CsBiN (space group C2/m)
functional: HSEsol
volume of the conventional unit cell: 444.2 Å³
number of atoms in the cell: 12

ScAlO3 (space group C2/m)
functional: MACE-MPA-0+D3(BJ) (machine-learned potential)
unit cell volume (20 atoms): 207.7 Å³

CdZnSSe (space group #160)
functional: DFT-PBEsol
unit-cell volume (hexagonal axes): 281.8 Å³
number of formula units Z: 3
volume per atom: 23.49 Å³

Cd2Zn2S3Se (space group #156)
functional: DFT-PBE
unit cell volume (8 atoms): 191.7 Å³

GaSi2 (space group #2)
functional: DFT-r2SCAN
unit cell volume: 1439 Å³
number of atoms in the cell: 72

Ca2VFeO5 (space group #9)
functional: PBE+U
unit cell volume (36 atoms): 467.3 Å³
volume per atom: 12.98 Å³

NbWMoSe6 (space group #8)
functional: HSE06+D3(BJ)
unit cell volume: 344.4 Å³
number of atoms in the cell: 18
volume per atom: 19.13 Å³

delta′-NbN (space group P63/mmc)
functional: DFT-PBE
unit-cell volume (Z = 2): 42.93 Å³

SrPd2P2 (space group #123)
functional: DFT-r2SCAN
unit cell volume (5 atoms): 89.40 Å³
volume per atom: 17.88 Å³

Se3Cl2 (space group #14)
functional: r²SCAN+D3(BJ)
unit-cell volume: 524.0 Å³
number of atoms in the cell: 20

InZrN (space group #62)
functional: DFT-r2SCAN
cell volume V: 240.1 Å³
number of formula units Z: 4

FePtPdNi (space group #47)
functional: MACE-MPA-0 (machine-learned potential)
volume of the unit cell (Z = 1): 54.81 Å³

Ba2AgCu (space group #123)
functional: DFT (LDA)
unit cell volume (Z = 1): 115.5 Å³

ordered Ga0.75Al0.25P (space group #160)
functional: GFN1-xTB (tight binding)
unit cell volume (hexagonal axes, 24 atoms): 532.9 Å³

BeZn2Te3 (space group Cc)
functional: SevenNet-0 (machine-learned potential)
conventional cell volume (24 atoms): 652.8 Å³

Dy3ONS2 (space group C2/m)
functional: DFT-r2SCAN
cell volume V: 540.1 Å³
number of atoms in the cell: 28

NiAgCu6 (space group #25)
functional: DFT-HSE06
cell volume (8 atoms): 100.6 Å³
volume per atom: 12.57 Å³

Ba3Cr2O8 (space group R-3m)
functional: revPBE+D3
unit cell volume (hexagonal axes): 617.4 Å³
number of formula units Z: 3

Au2NiGa (space group #123)
functional: DFT-r2SCAN
unit cell volume (Z = 1): 59.92 Å³

YRhPtAu (space group #47)
functional: DFT-HSE06
unit cell volume: 69.36 Å³
number of formula units Z: 1

LaIrGe3 (space group I4mm)
functional: DFT-PBEsol
cell volume V (Z = 2): 195.6 Å³

hexagonal close-packed strontium
functional: CHGNet 0.3.0 (machine-learned potential)
unit cell volume: 109.7 Å³
number of atoms in the cell: 2

Sc4HfTi3Ir6 (space group Cm)
functional: DFT-PBEsol
cell volume: 490.2 Å³
number of atoms in the cell: 28

Ni2GeO4 (space group Fd-3m)
functional: DFT-r2SCAN
cell volume (Z = 8): 556.1 Å³

YAB (yttrium aluminum borate) (space group #155)
functional: DFT-PBE
unit-cell volume (hexagonal axes): 555.0 Å³
number of formula units Z: 3

HfPdAu (space group P4/nmm)
functional: DFT-r2SCAN
volume of the unit cell: 105.4 Å³
number of atoms in the cell: 6

Hf7TiO16 (space group #2)
functional: DFT-HSE06
volume of the unit cell: 544.3 Å³
number of formula units Z: 2

Pd4Si (space group #65)
functional: DFT-HSE06
unit cell volume: 151.2 Å³
number of formula units Z: 2
volume per atom: 15.12 Å³

MgZn5Se6 (space group R32)
functional: MACE-MPA-0 (machine-learned potential)
unit cell volume (hexagonal axes, 36 atoms): 869.5 Å³

ordered Ta0.25Nb0.75C (space group #12)
functional: DFT-PBE
unit cell volume: 181.0 Å³
number of atoms in the cell: 16

ordered Ge0.125Si0.875 (space group #156)
functional: GFN1-xTB (tight binding)
unit cell volume (8 atoms): 178.2 Å³

InGa4P4Sb (space group Imm2)
functional: DFT-PBEsol
volume of the unit cell (20 atoms): 449.9 Å³
volume per atom: 22.49 Å³